Sc₂GeS₅ (C2/c) was studied in r2SCAN+rVV10, where its magnetic moment per atom equals 0.00 μ_B/atom.
Within r2SCAN, Au₂Al₇N₇ (P3m1) is found to have a polarised reflectance contrast ΔR at 555 nm of 17 points.
MgFeO₂ (Pmmm) was studied in r2SCAN, where its magnetic moment per atom equals 0.00 μ_B/atom.
cubic NaF (100)/orthorhombic CaSc₂O₄ (100), fit 2 was studied in r2SCAN+rVV10, where its W_sep equals 0.854 J m⁻², its minimum interfacial distance equals 2.14 Å and its interface dipole equals -0.315 eV.
CoNiAl₃ (Imm2) was studied in LDA (remark: doubtful: it includes the strain energy of another functional's geometry), where its ΔEf equals -0.30 eV per atom.
Within r2SCAN+U and HSE06, Co₂FeGeO₆ (R3) is found to have a max. longitudinal piezo coefficient e of 0.81 C m⁻², a maximum longitudinal piezoelectric strain coefficient of 4.6 pC/N, a maximum shear piezoelectric coefficient d of 9.4 pC/N, a magnitude of dh of 0.7 pC/N, a longitudinal piezoelectric g constant maximised over direction of 38.7 mV m/N and a largest squared thickness coupling factor of 1.6 %.
Pd₅In (P-62m) was studied in optB88-vdW, where its ΔEf equals -0.29 eV per atom.
Within r2SCAN, Li₃TlI₄ (Cmmm) is found to have a theoretical density of 4.752 g/cm3, an avg. NN distance rNN of 3.083 Å, a unit cell dimension a of 9.116 Å, a cell length b of 12.73 Å, a cell length c of 4.413 Å and a mean bond length at the Li site for 6-fold coordination of 3.118 Å.
Free holes in ordered MgSn₀.₅Si₀.₅As₂ (I-4) was studied in r2SCAN+SOC, where its (S²σ/τ)_max at T = 300 K equals 12 ×10¹⁰ W/(m K² s), its (S²σ/τ)_max at T = 600 K equals 38 ×10¹⁰ W/(m K² s) and its (S²σ/τ)_max at T = 900 K equals 59 ×10¹⁰ W/(m K² s).
Rb₄ScSbCl₁₂ (P4/mmm) was studied in r2SCAN+rVV10, where its theoretical band gap with SOC equals 1.34 eV.
Within r2SCAN+rVV10, Na₂PuSbSe₄ (P2/m) is found to have an effective density of states for holes at T = 300 K of 3.4e+20 cm⁻³, a VB1–VB2 splitting in the spin channel of the VBM of 0.00 eV and an energy separation between the spin-up and spin-down valence-band maxima of 0.48 eV.
Within r2SCAN+SOC, ordered AlP₀.₂₅As₀.₅Sb₀.₂₅ (I-42m) is found to have a theoretical direct band gap of 1.442 eV.